Simulation summary

Heusler-type trimanganese silicide
functional: HSEsol
volume of the conventional unit cell (16 atoms): 225.8 Å³
volume per atom: 14.11 Å³

Mg22Ti6O27 in P-1, No. 2
functional: r2SCAN
volume of the conventional unit cell (Z = 1): 523.0 Å³

TiAl7 in P2/m
functional: r2SCAN
volume of the conventional unit cell: 128.1 Å³
number of formula units Z: 1
volume per atom: 16.01 Å³

K3BP2 in P21/c, No. 14
functional: r2SCAN+rVV10
volume of the conventional unit cell (Z = 4): 714.5 Å³

LiPt7 in Fm-3m
functional: PBEsol
volume of the conventional unit cell: 465.6 Å³
number of atoms in the cell: 32

K2Cd2SnP in P4mm
functional: r2SCAN
volume of the conventional unit cell (Z = 1): 172.3 Å³

In4P2AsSb in Cm, No. 8
functional: PBE+D3
volume of the conventional unit cell: 470.3 Å³
number of atoms in the cell: 16

cesium lead tribromide in Cmcm, No. 63
functional: r2SCAN+SOC
volume of the conventional unit cell (20 atoms): 775.2 Å³

CsSbF6 in R-3
functional: LDA
volume of the conventional unit cell (hexagonal axes): 385.9 Å³
number of formula units Z: 3

ordered Mg0.5Hg0.5S in P-4m2, No. 115
functional: RPBE
volume of the conventional unit cell: 103.4 Å³
number of atoms in the cell: 4

CsRbPt in P63/mmc, No. 194
functional: r2SCAN+rVV10
volume of the conventional unit cell (Z = 2): 204.4 Å³
volume per atom: 34.06 Å³

CsTa3O6(SeO3)2 in P-3m1
functional: r2SCAN
volume of the conventional unit cell: 284.6 Å³
number of atoms in the cell: 18